We ran HSE06 + spin-orbit coupling on holes in BaYCuSe3 (Cmcm) and found that its largest ratio of power factor to scattering time at room temperature is 5.3 ×10¹⁰ W/(m K² s), its largest ratio of power factor to scattering time at 600 K is 15 ×10¹⁰ W/(m K² s) and its largest ratio of power factor to scattering time at 900 K is 25 ×10¹⁰ W/(m K² s).
We ran HSE06 + spin-orbit coupling on electrons in pseudocubic Si3P4 (P-43m) and found that its largest ratio of power factor to scattering time at room temperature is 9.2 ×10¹⁰ W/(m K² s), its largest ratio of power factor to scattering time at 600 K is 29 ×10¹⁰ W/(m K² s) and its largest ratio of power factor to scattering time at 900 K is 62 ×10¹⁰ W/(m K² s).
We ran HSE06 + spin-orbit coupling on positive charge carriers (holes) in Ba2OBr2 (Ibam) and found that its largest ratio of power factor to scattering time at room temperature is 10 ×10¹⁰ W/(m K² s), its largest ratio of power factor to scattering time at 600 K is 17 ×10¹⁰ W/(m K² s) and its largest ratio of power factor to scattering time at 900 K is 19 ×10¹⁰ W/(m K² s).
We ran HSE06 + spin-orbit coupling on positive charge carriers (holes) in scandium aluminate (P2_1/m) and found that its largest ratio of power factor to scattering time at room temperature is 27 ×10¹⁰ W/(m K² s), its largest ratio of power factor to scattering time at 600 K is 42 ×10¹⁰ W/(m K² s) and its largest ratio of power factor to scattering time at 900 K is 46 ×10¹⁰ W/(m K² s).
When holes in BaGe2P2 (P42mc) is calculated with HSE06 + spin-orbit coupling, the maximum S²σ/τ at room temperature for abs(S) ≥ 100 μV/K is 2.2 ×10¹⁰ W/(m K² s) and the maximum S²σ/τ at 600 K for abs(S) ≥ 100 μV/K is 7.1 ×10¹⁰ W/(m K² s).
When positive charge carriers (holes) in ordered BaZr0.25Ti0.75O3 (R-3m) is calculated with HSE06 + spin-orbit coupling, the largest ratio of power factor to scattering time at room temperature is 6.1 ×10¹⁰ W/(m K² s), the largest ratio of power factor to scattering time at 600 K is 18 ×10¹⁰ W/(m K² s) and the largest ratio of power factor to scattering time at 900 K is 25 ×10¹⁰ W/(m K² s).
When electrons in the conduction band of Ba2SnSe2S2 (P2_1/m) is calculated with HSE06 + spin-orbit coupling, the largest ratio of power factor to scattering time at room temperature is 4.7 ×10¹⁰ W/(m K² s), the largest ratio of power factor to scattering time at 600 K is 16 ×10¹⁰ W/(m K² s) and the largest ratio of power factor to scattering time at 900 K is 27 ×10¹⁰ W/(m K² s).
We ran r²SCAN + spin-orbit coupling on positive charge carriers (holes) in Ag5BiF8 (I-4m2) (remark: The holes are so heavy that they may hop rather than move in bands, which the calculation assumes) and found that its largest ratio of power factor to scattering time at room temperature is 12 ×10¹⁰ W/(m K² s), its largest ratio of power factor to scattering time at 600 K is 14 ×10¹⁰ W/(m K² s) and its largest ratio of power factor to scattering time at 900 K is 14 ×10¹⁰ W/(m K² s).
We ran HSE06 + spin-orbit coupling on positive charge carriers (holes) in Ba3AlP3 (Cmce) and found that its largest ratio of power factor to scattering time at room temperature is 10 ×10¹⁰ W/(m K² s), its largest ratio of power factor to scattering time at 600 K is 20 ×10¹⁰ W/(m K² s) and its largest ratio of power factor to scattering time at 900 K is 26 ×10¹⁰ W/(m K² s).
We ran r²SCAN + spin-orbit coupling on electrons in the conduction band of Ba2SnSbP (P2_1/m) (remark: The undoped crystal's own electrons and holes change the coefficient by 10 μV/K or more up to 10¹⁸ per cm³ at 300 K, up to 10¹⁹ at 600 K and up to 10²⁰ at 900 K, and the second set's often at heavier doping and lower temperature too. Those values hang on the gap, and on giving electrons and holes the same relaxation time. r2SCAN usually makes a gap too narrow. HSE06 gives these bands a gap of 0.23 eV) and found that its largest ratio of power factor to scattering time at room temperature is 4.2 ×10¹⁰ W/(m K² s), its largest ratio of power factor to scattering time at 600 K is 16 ×10¹⁰ W/(m K² s) and its largest ratio of power factor to scattering time at 900 K is 29 ×10¹⁰ W/(m K² s).
When electrons in the conduction band of BaMg5Si3 (Cmcm) is calculated with r²SCAN + spin-orbit coupling (remark: The undoped crystal's own electrons and holes change the coefficient by 10 μV/K or more up to 10¹⁹ per cm³ at 300 K, up to 10²⁰ at 600 K and up to 10²⁰ at 900 K, and the second set's often at heavier doping and lower temperature too. Those values, of which some even have their sign reversed, hang on the overlap, and on giving electrons and holes the same relaxation time. r2SCAN can close a real gap. HSE06 gives these bands a gap of 0.07 eV), the maximum S²σ/τ at room temperature for abs(S) ≥ 100 μV/K is 9.2 ×10¹⁰ W/(m K² s) and the maximum S²σ/τ at 900 K for abs(S) ≥ 100 μV/K is 40 ×10¹⁰ W/(m K² s).
When electrons in the conduction band of Sr4Zr3O10 (I4/mmm) is calculated with r²SCAN + spin-orbit coupling, the maximum S²σ/τ at 900 K for abs(S) ≥ 100 μV/K is 27 ×10¹⁰ W/(m K² s).
When holes in ZnInAsSe (R3m) is calculated with HSE06 + spin-orbit coupling, the maximum S²σ/τ at room temperature for abs(S) ≥ 100 μV/K is 3.3 ×10¹⁰ W/(m K² s) and the maximum S²σ/τ at 600 K for abs(S) ≥ 100 μV/K is 15 ×10¹⁰ W/(m K² s).
When electrons in the conduction band of La2OTe2 (Ibam) is calculated with HSE06 + spin-orbit coupling, the largest ratio of power factor to scattering time at room temperature is 2.7 ×10¹⁰ W/(m K² s), the largest ratio of power factor to scattering time at 600 K is 7.4 ×10¹⁰ W/(m K² s) and the largest ratio of power factor to scattering time at 900 K is 13 ×10¹⁰ W/(m K² s).
We ran r²SCAN + spin-orbit coupling on positive charge carriers (holes) in ordered In0.125Ga0.875Sb (F-43m) (remark: The undoped crystal's own electrons and holes change the coefficient by 10 μV/K or more up to 10¹⁸ per cm³ at 300 K, up to 10¹⁹ at 600 K and up to 10¹⁹ at 900 K, and the second set's often at heavier doping and lower temperature too. Those values, of which some even have their sign reversed, hang on the gap, and on giving electrons and holes the same relaxation time. r2SCAN usually makes a gap too narrow. HSE06 gives these bands a gap of 0.42 eV) and found that its maximum S²σ/τ at room temperature for abs(S) ≥ 100 μV/K is 3.9 ×10¹⁰ W/(m K² s), its maximum S²σ/τ at 600 K for abs(S) ≥ 100 μV/K is 13 ×10¹⁰ W/(m K² s) and its maximum S²σ/τ at 900 K for abs(S) ≥ 100 μV/K is 30 ×10¹⁰ W/(m K² s).
When electrons in the conduction band of La2(CN2)NCl (Cmmm) is calculated with r²SCAN + spin-orbit coupling, the maximum S²σ/τ at room temperature for abs(S) ≥ 100 μV/K is 4.7 ×10¹⁰ W/(m K² s).
When positive charge carriers (holes) in Rb2CdO2 (Pbcn) is calculated with HSE06 + spin-orbit coupling (remark: The holes are so heavy that they may hop rather than move in bands, which the calculation assumes), the largest ratio of power factor to scattering time at room temperature is 9.7 ×10¹⁰ W/(m K² s), the largest ratio of power factor to scattering time at 600 K is 15 ×10¹⁰ W/(m K² s) and the largest ratio of power factor to scattering time at 900 K is 17 ×10¹⁰ W/(m K² s).
We ran HSE06 + spin-orbit coupling on positive charge carriers (holes) in BaPd(SO4)2 (C2/m) (remark: The holes are so heavy that they may hop rather than move in bands, which the calculation assumes) and found that its largest ratio of power factor to scattering time at room temperature is 12 ×10¹⁰ W/(m K² s), its largest ratio of power factor to scattering time at 600 K is 13 ×10¹⁰ W/(m K² s) and its largest ratio of power factor to scattering time at 900 K is 13 ×10¹⁰ W/(m K² s).
When holes in chalcopyrite AgGaS2 (I-42d) is calculated with HSE06 + spin-orbit coupling, the largest ratio of power factor to scattering time at room temperature is 16 ×10¹⁰ W/(m K² s), the largest ratio of power factor to scattering time at 600 K is 38 ×10¹⁰ W/(m K² s) and the largest ratio of power factor to scattering time at 900 K is 51 ×10¹⁰ W/(m K² s).
We ran HSE06 + spin-orbit coupling on electrons in the conduction band of Ag2TiTeO6 (R3) and found that its maximum S²σ/τ at room temperature for abs(S) ≥ 100 μV/K is 3.2 ×10¹⁰ W/(m K² s) and its maximum S²σ/τ at 600 K for abs(S) ≥ 100 μV/K is 11 ×10¹⁰ W/(m K² s).
When holes in InF3 (Pm-3m) is calculated with r²SCAN + spin-orbit coupling, the largest ratio of power factor to scattering time at room temperature is 54 ×10¹⁰ W/(m K² s), the largest ratio of power factor to scattering time at 600 K is 74 ×10¹⁰ W/(m K² s) and the largest ratio of power factor to scattering time at 900 K is 81 ×10¹⁰ W/(m K² s).
We ran HSE06 + spin-orbit coupling on electrons in the conduction band of BiCuP2Se6 (R-3) and found that its largest ratio of power factor to scattering time at room temperature is 9.3 ×10¹⁰ W/(m K² s), its largest ratio of power factor to scattering time at 600 K is 17 ×10¹⁰ W/(m K² s) and its largest ratio of power factor to scattering time at 900 K is 19 ×10¹⁰ W/(m K² s).
When electrons in the conduction band of HfGe2O6 (C2/c) is calculated with r²SCAN + spin-orbit coupling, the largest ratio of power factor to scattering time at room temperature is 3.2 ×10¹⁰ W/(m K² s), the largest ratio of power factor to scattering time at 600 K is 9.0 ×10¹⁰ W/(m K² s) and the largest ratio of power factor to scattering time at 900 K is 17 ×10¹⁰ W/(m K² s).
When electrons in the conduction band of TiFe4Si3 (P4/mmm) is calculated with r²SCAN + spin-orbit coupling (remark: The undoped crystal's own electrons and holes change the coefficient by 10 μV/K or more up to 10²⁰ per cm³ at 300 K, up to 10²¹ at 600 K and up to 10²¹ at 900 K, and the second set's often at heavier doping and lower temperature too. Those values, of which some even have their sign reversed, hang on the gap, and on giving electrons and holes the same relaxation time. HSE06 gives these bands a gap of 1.10 eV), the largest ratio of power factor to scattering time at room temperature is 42 ×10¹⁰ W/(m K² s), the largest ratio of power factor to scattering time at 600 K is 62 ×10¹⁰ W/(m K² s) and the largest ratio of power factor to scattering time at 900 K is 32 ×10¹⁰ W/(m K² s).
When holes in TcO3F (P21/c) is calculated with r²SCAN + spin-orbit coupling (remark: The holes are so heavy that they may hop rather than move in bands, which the calculation assumes), the largest ratio of power factor to scattering time at room temperature is 13 ×10¹⁰ W/(m K² s).
When positive charge carriers (holes) in InTiF5 (Immm) is calculated with r²SCAN+U + spin-orbit coupling, the largest ratio of power factor to scattering time at room temperature is 9.8 ×10¹⁰ W/(m K² s), the largest ratio of power factor to scattering time at 600 K is 22 ×10¹⁰ W/(m K² s) and the largest ratio of power factor to scattering time at 900 K is 29 ×10¹⁰ W/(m K² s).
When positive charge carriers (holes) in Sr3Al3NbSi2O14 (P321) is calculated with HSE06 + spin-orbit coupling, the largest ratio of power factor to scattering time at room temperature is 16 ×10¹⁰ W/(m K² s), the largest ratio of power factor to scattering time at 600 K is 15 ×10¹⁰ W/(m K² s) and the largest ratio of power factor to scattering time at 900 K is 15 ×10¹⁰ W/(m K² s).
When holes in Ge3Se2S (C2/m) is calculated with HSE06 + spin-orbit coupling, the maximum S²σ/τ at room temperature for abs(S) ≥ 100 μV/K is 3.8 ×10¹⁰ W/(m K² s) and the maximum S²σ/τ at 600 K for abs(S) ≥ 100 μV/K is 13 ×10¹⁰ W/(m K² s).
When holes in MgGaAlTe3Se (P1) is calculated with r²SCAN + spin-orbit coupling, the maximum S²σ/τ at room temperature for abs(S) ≥ 100 μV/K is 10 ×10¹⁰ W/(m K² s).
We ran HSE06 + spin-orbit coupling on electrons in the conduction band of GeSb4S7 (P2_1/m) and found that its largest ratio of power factor to scattering time at room temperature is 5.6 ×10¹⁰ W/(m K² s), its largest ratio of power factor to scattering time at 600 K is 11 ×10¹⁰ W/(m K² s) and its largest ratio of power factor to scattering time at 900 K is 16 ×10¹⁰ W/(m K² s).
We ran r²SCAN + spin-orbit coupling on electrons in the conduction band of strontium thioaluminate (Fddd) and found that its largest ratio of power factor to scattering time at room temperature is 7.0 ×10¹⁰ W/(m K² s), its largest ratio of power factor to scattering time at 600 K is 17 ×10¹⁰ W/(m K² s) and its largest ratio of power factor to scattering time at 900 K is 23 ×10¹⁰ W/(m K² s).
When electrons in Sn(AsO4)F (Pnma) is calculated with r²SCAN + spin-orbit coupling, the largest ratio of power factor to scattering time at room temperature is 2.6 ×10¹⁰ W/(m K² s), the largest ratio of power factor to scattering time at 600 K is 7.2 ×10¹⁰ W/(m K² s) and the largest ratio of power factor to scattering time at 900 K is 13 ×10¹⁰ W/(m K² s).